Q: What does Boltzmann equation in r2SCAN give for TlAgO2 in R-3m (remark: without scattering by electrons)?
A: The ratio of maximum to minimum directional lattice thermal conductivity at room temperature from the Boltzmann transport equation with the r2SCAN functional is 1.45, the r2SCAN BTE phonon thermal conductivity κph in the direction of poorest heat conduction at room temperature is 5.58 W/mK and the Tr(κL)/3 (r2SCAN, T = 300 K) is 6.41 W/mK.

Task: estimate the Boltzmann equation in r2SCAN result for Zn3Se2S in #9.
Answer: ratio of maximum to minimum directional lattice thermal conductivity at room temperature from the Boltzmann transport equation with the r2SCAN functional 1.14, r2SCAN BTE phonon thermal conductivity κph in the direction of poorest heat conduction at room temperature 13.69 W/mK, r2SCAN Boltzmann-equation mean phonon linewidth relative to frequency at room temperature 1.22 % and mean κ_lat at room temperature obtained by solving the phonon Boltzmann equation with r2SCAN force constants 14.55 W/mK

Q: What does Boltzmann equation in r2SCAN+rVV10 give for the mercury neptunium oxide Hg2NpO4 in #2 (remark: without scattering by spins)?
A: The ratio of maximum to minimum directional lattice thermal conductivity at room temperature from the Boltzmann transport equation with the r2SCAN functional is 5.04, the r2SCAN BTE phonon thermal conductivity κph in the direction of poorest heat conduction at room temperature is 0.97 W/mK and the direction-averaged lattice thermal conductivity κL at room temperature from dispersion-corrected r2SCAN is 2.81 W/mK.

Q: What does Boltzmann equation in r2SCAN+rVV10 give for Na2VS2F in #164 (remark: without scattering by spins)?
A: The ratio of maximum to minimum directional lattice thermal conductivity at room temperature from the Boltzmann transport equation with the r2SCAN functional is 2.13, the r2SCAN BTE phonon thermal conductivity κph in the direction of poorest heat conduction at room temperature is 2.46 W/mK and the direction-averaged lattice thermal conductivity κL at room temperature from dispersion-corrected r2SCAN is 4.3 W/mK.

Task: estimate the Boltzmann equation in r2SCAN+rVV10 result for Cu2SiTe3 in Cc.
Answer: ratio of maximum to minimum directional lattice thermal conductivity at room temperature from the Boltzmann transport equation with the r2SCAN functional 1.07, r2SCAN BTE phonon thermal conductivity κph in the direction of poorest heat conduction at room temperature 6.76 W/mK, r2SCAN Boltzmann-equation mean phonon linewidth relative to frequency at room temperature 1.22 %, mean κ_lat at room temperature obtained by solving the phonon Boltzmann equation with r2SCAN force constants 6.95 W/mK and average κ_lat (r2SCAN+vdW, 300 K, grain size 20 nm) 1.67 W/mK

Task: estimate the Boltzmann equation in r2SCAN+rVV10 result for CuGa2AsTe2 in #119.
Answer: ratio of maximum to minimum directional lattice thermal conductivity at room temperature from the Boltzmann transport equation with the r2SCAN functional 1.62, r2SCAN BTE phonon thermal conductivity κph in the direction of poorest heat conduction at room temperature 9.88 W/mK, mean phonon Γ/ω (r2SCAN+vdW, 300 K) 0.7 % and mean κ_lat at room temperature obtained by solving the phonon Boltzmann equation with r2SCAN force constants 13.97 W/mK

Task: estimate the Boltzmann equation in r2SCAN+rVV10 result for the magnesium zinc telluride MgZn2Te3 in #9.
Answer: ratio of maximum to minimum directional lattice thermal conductivity at room temperature from the Boltzmann transport equation with the r2SCAN functional 1.12, lowest directional κL at room temperature (r2SCAN+vdW) 11.03 W/mK, r2SCAN Boltzmann-equation mean phonon linewidth relative to frequency at room temperature 1.03 % and mean κ_lat at room temperature obtained by solving the phonon Boltzmann equation with r2SCAN force constants 11.58 W/mK

Task: estimate the Boltzmann equation in r2SCAN result for the magnesium manganese telluride MgMnTe2 in #115 (remark: without scattering by spins).
Answer: ratio of maximum to minimum directional lattice thermal conductivity at room temperature from the Boltzmann transport equation with the r2SCAN functional 1.08, r2SCAN BTE phonon thermal conductivity κph in the direction of poorest heat conduction at room temperature 12.20 W/mK and mean κ_lat at room temperature obtained by solving the phonon Boltzmann equation with r2SCAN force constants 12.51 W/mK